Simulation summary

With r2SCAN+rVV10, we obtain for Ba₂Mn₂BiSb₃ in Imm2, #44 a unit-cell volume (16 atoms) of 497.3 Å³. Calculations on ordered ZnS₀.₅Te₀.₅ in R3m, #160 with PET-OMAD-S (machine-learned potential) yield a unit-cell volume (hexagonal axes, 12 atoms) of 281.7 Å³ and a volume per atom of 23.47 Å³. With r2SCAN+D3(BJ), we obtain for As₄Se₅ in P2₁/m, #11 a conventional cell volume (Z = 2) of 501.8 Å³. Calculations on Rb₄CuAu₃O₈ in Cm, #8 with DFT-PBEsol (remark: doubtful: it relaxed to a cell whose proportions differ from the given one's by over 8%) yield a unit cell volume of 673.3 Å³, a number of atoms in the cell of 32 and a volume per atom of 21.04 Å³. With SevenNet-l3i5 (machine-learned potential), we obtain for 4H-silicon carbide a cell volume of 83.94 Å³ and a number of atoms in the cell of 8. With DFT (r2SCAN), we obtain for ZrV₂O₇ (zirconium vanadate) in R-3, #148 a unit-cell volume (hexagonal axes) of 582.0 Å³ and a number of atoms in the cell of 30. Calculations on HgZn₂S₃ in I-4m2, #119 with PET-OMat-S (machine-learned potential) yield a cell volume of 267.1 Å³, a number of atoms in the cell of 12 and a volume per atom of 22.26 Å³. Calculations on RuRhAl₂ in P4/mmm, #123 with DFT-PBEsol yield a cell volume of 52.47 Å³, a number of formula units Z of 1 and a volume per atom of 13.12 Å³.